First-principles data

- orthorhombic FeRbO2: r²SCAN+U net moment per formula unit 0.00 μB
- TaZn2Y2N5 [C2]: r²SCAN+rVV10 net magnetic moment 0.00 μB per formula unit
- NbTaRb2O6 [I4mm]: r2SCAN net moment 0.00 μB/formula unit
- CoNiIn2 [P3m1]: PBEsol (remark: another spin order may be lower) total spin moment 1.93 μB/formula unit
- Cs2KBiCl6 [P21/c]: r²SCAN+rVV10 magnetic moment 0.00 μB/formula unit
- Na3GeTeSe2 [P21/c]: r²SCAN+rVV10 magnetic moment 0.00 μB/formula unit
- orthorhombic perovskite CaKCl3: r²SCAN+rVV10 total magnetic moment 0.00 μB/formula unit
- Ag2Au5V [I4/mmm]: HSE06 (remark: another spin order may be lower) magnetic moment 2.60 μB/formula unit
- Pu3K3TeS8 [R-3m]: r²SCAN+rVV10 magnetic moment per formula unit 15.0 μB
- SrCuNiF6 [C2]: PBEsol (remark: other calculations of this phase find no net moment) total magnetic moment 3.00 μB per formula unit
- Cs4K3NiO8 [P-1]: r²SCAN+U (remark: the magnetic order is undecided) net magnetic moment 0.6 μB/formula unit
- MnCaF6 [R-3]: optB86b-vdW+U total spin moment 3.00 μB per formula unit
- Pb7GeO16 [Immm]: r2SCAN magnetic moment 0.00 μB per formula unit
- orthorhombic PdSe2 [Pbca]: r²SCAN+rVV10 magnetic moment 0.00 μB per formula unit
- Na2HgGeS4 [I-4]: r2SCAN net moment 0.00 μB/formula unit
- Ba5Li10Ge4SiO20 [I-4]: r2SCAN net magnetic moment 0.00 μB/formula unit